Calculated properties

Q: What does r²SCAN give for Nb4GaO8 (space group F-43m)?
A: The formation energy is -2.38 eV per atom.

Task: estimate the GGA-PBEsol result for BaPd2Si (space group Pmmn).
Answer: formation energy -0.73 eV per atom

Q: What does OFR2 give for Pd2AgCu3 (space group I4/mmm) (I4/mmm-type order, 67% pairs of dissimilar atoms) (remark: doubtful: it includes the strain energy of another functional's geometry)?
A: The formation energy is -0.06 eV per atom.

Task: estimate the SCAN result for Ti3Ru2Ga3 (space group P-62m) (remark: doubtful: it includes the strain energy of another functional's geometry).
Answer: formation energy -0.59 eV per atom